DFT results

Task: estimate the HSEsol result for Ga2SeS2 (Cc).
Answer: volume of the conventional unit cell 446.4 Å³ and number of formula units Z 4

Q: What does r2SCAN give for Ga3O4F (Pnnm)?
A: The cell volume (Z = 4) is 408.6 Å³.